DFT results

According to r²SCAN, Hg$_2$Na$_3$ (P4$_2$/mnm, no. 136) has a unscreened plasma energy of free electrons of 4.05 eV, a least unscreened plasma energy over polarisations of 3.31 eV, a lowest plasmon of 7.25 eV, a plasmonic quality −ε1/ε2 at 633 nm of 2.9, a sunlight absorbed by an opaque piece of 22 % and a daylight through a 10 nm film of 62 %.
According to r2SCAN+rVV10, Au(001) on La-ended La2SiO5(010) (X1 oxyorthosilicate structure) (remark: this method failed a lab check: a work of adhesion's change between two substrates) has a work of separation of 0.79 J/m², a work of adhesion (at most twice the metal's surface energy) of 0.79 J/m² and a contact angle of 115 degrees.
At the r2SCAN with HSE06 band edges level, InGaP$_2$ (001) covered by ScNi (remark: this method failed its lab check) shows an electron barrier of 0.47 eV and a hole barrier of 1.27 eV.
At the r²SCAN level, Cr5Se6S2 (P-3m1) shows a nearest neighbours (Cr–S) of 2.38 Å and a nearest neighbours (Cr–Se) of 2.52 Å.
According to r²SCAN, GaAgIrTi (F-43m, no. 216) has a formation energy of -0.40 eV/atom.
At the r²SCAN level, AgBa$_2$LiO$_4$ (P4/mmm, no. 123) shows an electron mass (in the ab plane) of 0.79 m_e and an electron mass (along c) of 11 m_e.
At the r²SCAN level, Cu$_2$Pd$_5$Th (I4/mmm, no. 139) shows a reflectance (450 nm) of 54 %, a reflectance (550 nm) of 55 %, a reflectance (633 nm) of 58 % and a reflectance (650 nm) of 58 %.
According to r2SCAN+rVV10, Ga$_2$MnTeSe$_3$ (P1, no. 1) has an elastic constant (C11) of 55.5 GPa, an elastic constant (C12) of 26.9 GPa, an elastic constant (C13) of 33.6 GPa, an elastic constant (C22) of 55.3 GPa, an elastic constant (C23) of 33.2 GPa and an elastic constant (C33) of 57.9 GPa.
At the TASK level, the (101) facet of YB$_2$C$_2$ (I4/mcm, no. 140) (slab thickness = 6.4 Å) shows a work function of 2.37 eV.
According to r2SCAN+rVV10 shifted to the HSE06 gap, Sn$_5$Tl$_4$S$_{12}$ (P-1, no. 2) has a theoretical onset above band gap of 0.30 eV, an onset of direct absorption at 10 per μm of 2.91 eV, a direct absorption at 589 nm of 0.00 per μm and an efficiency of an ideal solar cell 0.5 μm thick by direct absorption of 13.4 %.
According to r²SCAN, the (011) surface of Ga3AlO6 (P-1) (ending in Ga over O) has a theoretical gap at face of 3.04 eV.
According to r²SCAN, AuPdF$_5$ (P-1, no. 2) has a sizes of spin moments (with spin-orbit coupling, Pd) of 1.25 μB.
At the r2SCAN+rVV10 level, Bi$_6$SiTe$_{10}$ (R-3m, no. 166) shows a mean Bader charge (Bi) of 0.76 e, a mean Bader charge (Si) of 0.47 e and a mean Bader charge (Te) of -0.50 e.
According to r²SCAN, okayamalite (Ca$_2$SiB$_2$O$_7$) has a mean Bader basin volume (Ca) of 11.1 Å³, a mean Bader basin volume (Si) of 2.7 Å³, a mean Bader basin volume (B) of 1.2 Å³ and a mean Bader basin volume (O) of 13.4 Å³.
At the PBEsol0 level, HfS$_2$ (Pca2$_1$, no. 29) shows a lowest optical phonon at the zone centre (negative if imaginary) of 74.17 cm⁻¹.
At the r2SCAN+rVV10 level, Rb4VTe4 (P42/nmc) shows an energy above hull of 2 meV/atom, a cohesive energy of 3.04 eV/atom, a density of 3.87 g/cm³ and a formation energy with spin-orbit coupling of -1.001 eV/atom.